Simulation summary

formula	space group	method	result
orthorhombic La<sub>4</sub>ScY	#65	r2SCAN meta-GGA	plasma energy 3.23 eV; rms band velocity at the Fermi level 3.53 ×10⁵ m/s; plasma frequency along the direction where it is lowest 2.58 eV; largest principal value of ω<sub>p</sub> 3.52 eV
antiperovskite Co<sub>4</sub>N	-	r2SCAN meta-GGA	plasma energy 3.64 eV; rms band velocity at the Fermi level 2.30 ×10⁵ m/s; ρ·λ 10.4 ×10⁻¹⁶ Ω m²; charge-current spin polarization P<sub>j</sub> 1 %
monoclinic CuMnSe<sub>2</sub>TeTl	#11	r2SCAN meta-GGA	plasma energy 2.29 eV; rms band velocity at the Fermi level 3.69 ×10⁵ m/s; ρ·λ 37.1 ×10⁻¹⁶ Ω m²; plasma frequency along the direction where it is lowest 1.63 eV; largest principal value of ω<sub>p</sub> 3.01 eV; product of bulk resistivity and mean free path (ρ<sub>0λ</sub>) along the optimal axis 21.7 ×10⁻¹⁶ Ω m²
tetragonal BiPt<sub>5</sub>Si	#123	r2SCAN meta-GGA	plasma energy 3.39 eV; rms band velocity at the Fermi level 3.82 ×10⁵ m/s; ρ·λ 17.7 ×10⁻¹⁶ Ω m²; plasma frequency along the direction where it is lowest 3.34 eV; largest principal value of ω<sub>p</sub> 3.42 eV; product of bulk resistivity and mean free path (ρ<sub>0λ</sub>) along the optimal axis 17.7 ×10⁻¹⁶ Ω m²
monoclinic Ca<sub>2</sub>SbSe	#12	r²SCAN+rVV10	plasma energy 3.50 eV; rms band velocity at the Fermi level 6.85 ×10⁵ m/s; ρ·λ 28.4 ×10⁻¹⁶ Ω m²; plasma frequency along the direction where it is lowest 0.18 eV; largest principal value of ω<sub>p</sub> 4.74 eV; product of bulk resistivity and mean free path (ρ<sub>0λ</sub>) along the optimal axis 14.8 ×10⁻¹⁶ Ω m²
Sc3Cu2Ga4	C2/m	r2SCAN meta-GGA	plasma energy 3.62 eV; rms band velocity at the Fermi level 4.32 ×10⁵ m/s; ρ·λ 17.5 ×10⁻¹⁶ Ω m²; plasma frequency along the direction where it is lowest 3.12 eV; largest principal value of ω<sub>p</sub> 4.24 eV; product of bulk resistivity and mean free path (ρ<sub>0λ</sub>) along the optimal axis 13.1 ×10⁻¹⁶ Ω m²
orthorhombic Ir<sub>4</sub>Sc<sub>4</sub>Y<sub>3</sub>	#71	r2SCAN meta-GGA	plasma energy 2.35 eV; rms band velocity at the Fermi level 2.89 ×10⁵ m/s; ρ·λ 28.6 ×10⁻¹⁶ Ω m²; plasma frequency along the direction where it is lowest 1.85 eV; largest principal value of ω<sub>p</sub> 2.74 eV; product of bulk resistivity and mean free path (ρ<sub>0λ</sub>) along the optimal axis 20.6 ×10⁻¹⁶ Ω m²
Zr2TiNi2Pd2As4	Pm	r2SCAN meta-GGA	plasma energy 1.07 eV; rms band velocity at the Fermi level 1.92 ×10⁵ m/s; ρ·λ 89.7 ×10⁻¹⁶ Ω m²; plasma frequency along the direction where it is lowest 0.81 eV; largest principal value of ω<sub>p</sub> 1.20 eV; product of bulk resistivity and mean free path (ρ<sub>0λ</sub>) along the optimal axis 66.3 ×10⁻¹⁶ Ω m²
tetragonal Ga<sub>7</sub>La<sub>2</sub>Pd	#99	r2SCAN meta-GGA	plasma energy 3.17 eV; rms band velocity at the Fermi level 5.61 ×10⁵ m/s; ρ·λ 30.5 ×10⁻¹⁶ Ω m²; plasma frequency along the direction where it is lowest 2.14 eV; largest principal value of ω<sub>p</sub> 3.58 eV; product of bulk resistivity and mean free path (ρ<sub>0λ</sub>) along the optimal axis 24.7 ×10⁻¹⁶ Ω m²
YbPdAl2	Cmcm	r2SCAN meta-GGA	plasma energy 4.02 eV; rms band velocity at the Fermi level 3.88 ×10⁵ m/s; ρ·λ 12.6 ×10⁻¹⁶ Ω m²; plasma frequency along the direction where it is lowest 3.79 eV; largest principal value of ω<sub>p</sub> 4.20 eV; product of bulk resistivity and mean free path (ρ<sub>0λ</sub>) along the optimal axis 11.8 ×10⁻¹⁶ Ω m²
monoclinic Ga<sub>3</sub>N<sub>3</sub>Sc<sub>4</sub>Y<sub>2</sub>	#15	r2SCAN meta-GGA	plasma energy 1.83 eV; rms band velocity at the Fermi level 3.28 ×10⁵ m/s; ρ·λ 51.9 ×10⁻¹⁶ Ω m²; plasma frequency along the direction where it is lowest 1.13 eV; largest principal value of ω<sub>p</sub> 2.12 eV; product of bulk resistivity and mean free path (ρ<sub>0λ</sub>) along the optimal axis 40.3 ×10⁻¹⁶ Ω m²
monoclinic PSc<sub>6</sub>Se<sub>3</sub>Si<sub>2</sub>	#12	r2SCAN meta-GGA	plasma energy 3.17 eV; rms band velocity at the Fermi level 6.09 ×10⁵ m/s; ρ·λ 30.5 ×10⁻¹⁶ Ω m²; plasma frequency along the direction where it is lowest 2.84 eV; largest principal value of ω<sub>p</sub> 3.39 eV; product of bulk resistivity and mean free path (ρ<sub>0λ</sub>) along the optimal axis 26.4 ×10⁻¹⁶ Ω m²